We ran PBEsol on AlB2P3 in P3m1 and found that its lowest optical phonon at the zone centre (negative if imaginary) is 109.0 cm⁻¹.

We ran r2SCAN on Sc3Pd12Sb in P4/mmm, #123 and found that its mean Bader basin volume (Sc) is 9.9 Å³, its mean Bader basin volume (Pd) is 17.2 Å³ and its mean Bader basin volume (Sb) is 16.8 Å³.

We ran r²SCAN with HSE06 band edges on Br on Se's site in CuBSe2 in Pna21 (site 4a at 0.06 0.6 0.66, in the growth that favours it most) and found that its formation energy with Fermi level at valence band top (charge +1) is 1.34 eV, its formation energy with Fermi level at valence band top (charge 0) is 2.70 eV and its formation energy with Fermi level at valence band top (charge -1) is 4.57 eV.

When ordered Mg0.5Zn0.5S in I-42d, #122 is calculated with HSE12s, the calculated band gap is 4.06 eV.

When SrCu2Zn9 in I41/amd, #141 is calculated with r2SCAN, the electrons per atom (filled shells, Cu 3d) is 9.8, the band centre from the Fermi level (filled shells, Cu 3d) is -3.27 eV, the electrons per atom (filled shells, Zn 3d) is 10 and the band centre from the Fermi level (filled shells, Zn 3d) is -7.48 eV.

When Ag3PS3 in P21/c, #14 is calculated with r2SCAN, the energy above hull is 59 meV/atom, the cohesive energy is 3.15 eV/atom and the density is 5.06 g/cm³.

When a potassium interstitial in K3(CO3)F in R-3c, #167 is calculated with r²SCAN with HSE06 band edges (remark: further charges may be stable), the emission width at 300 K (hole capture at charge 0) is 1.05 eV.

When amorphous SiO2/largely crystalline HfO2 with an oxide layer of Gd is calculated with r2SCAN (remark: a learned potential made the glass), the threshold shift is -0.396 V, the added thickness is 2.645 Å and the energy per cation from its crystalline oxide is -0.181 eV.

When Mn2RhGe in F-43m, #216 is calculated with r2SCAN, the site moments (Rh) is 0.03 μB and the site moments (Ge) is 0.05 μB.

When SrYAgS3 in Pnma, #62 is calculated with r2SCAN, the hole mass (along b) is 0.77 m_e, the hole mass (along a) is 1.0 m_e and the hole mass (along c) is 2.3 m_e.

We ran r2SCAN on TiRhIr6 in Fm-3m, #225 and found that its calculated band gap is 0.00 eV.

When CaNbO2N in Pmc21 is calculated with r2SCAN, the electron mass (along a) is 1.5 m_e, the electron mass (along c) is 1.6 m_e and the electron mass (along b) is 1.7 m_e.

When Sc8SiAs3Te4 in R-3m, #166 is calculated with r2SCAN, the interband ε2 (0.5 eV) is 0.68, the interband ε2 (0.75 eV) is 0.95, the interband ε2 (1 eV) is 2.5, the interband ε2 (1.25 eV) is 7.5, the interband ε2 (1.5 eV) is 10 and the interband ε2 (2 eV) is 10.

We ran r2SCAN on Hf4SiC2Sb in P-6m2 and found that its mean Bader charge (Hf) is 1.70 e, its mean Bader charge (Si) is -1.26 e, its mean Bader charge (C) is -2.23 e and its mean Bader charge (Sb) is -1.07 e.

We ran r²SCAN+rVV10 on β-GeSe2 in P21/c and found that its rms displacement along one axis at 298 K (Ge) is 0.143 Å and its rms displacement along one axis at 298 K (Se) is 0.168 Å.

When SrCaPb in Pnma is calculated with r2SCAN, the bulk modulus is 30 GPa.

We ran r2SCAN on Ta2V3Mn in R-3m, #166 and found that its electrons per atom (filled shells, Ta 5d) is 4.0, its band centre from the Fermi level (filled shells, Ta 5d) is -2.03 eV, its electrons per atom (filled shells, V 3d) is 4.0, its band centre from the Fermi level (filled shells, V 3d) is -1.75 eV, its electrons per atom (filled shells, Mn 3d) is 5.9 and its band centre from the Fermi level (filled shells, Mn 3d) is -1.90 eV.

We ran r2SCAN on BaTe2O6 in Cmcm, #63 (temp. 600 K) and found that its frequency below which heat is carried in 100 nm grains (50%) is 150 cm-1 and its frequency below which heat is carried in 100 nm grains (90%) is 519 cm-1.

When Ag2HgSnS2Se2 in Fmm2, #42 (biaxially strained by -2.4% in the (001) plane) is calculated with PBEsol, the calculated band gap is 0.00 eV.

When CaMn2P2 in I4/mmm is calculated with r2SCAN, the energy above hull is 68 meV/atom, the cohesive energy is 3.98 eV/atom and the density is 3.85 g/cm³.

Experiment gives In (I4/mmm) a C11 of 44.5 GPa (single crystal, 293 K), a C12 of 40 GPa (single crystal), a C13 of 41.2 GPa (tetragonal, single crystal), a C33 of 44.4 GPa (single crystal, 293 K), a C44 of 6.46 GPa (single crystal) and a C66 of 12 GPa (tetragonal, In type). When bct In is calculated with r²SCAN+D3 (remark: in the listed cell's axes, as a mean over any domains of the calculated Fm-3m structure; from a calculation that gave no moduli), the elastic constant C11 is 51.7 GPa, the elastic constant C12 is 39.5 GPa, the elastic constant C13 is 46.5 GPa, the elastic constant C33 is 44.7 GPa, the elastic constant C44 is 6.1 GPa and the elastic constant C66 is -0.9 GPa.

We ran r²SCAN+U on Ho13Cr5Sb6O42 in P1, #1 and found that its shear modulus is 107 GPa and its Young's modulus is 269 GPa.

We ran PBEsol on TiTaNi5Pt in Pmm2, #25 (remark: without LO-TO splitting) and found that its highest zone-center phonon frequency is 266 cm⁻¹.

When the (101) surface of HgZn2Se3 in Cc (ending in Se over HgZn2Se, from the bulk band edges) is calculated with HSE06, the surface ionization energy is 6.00 eV.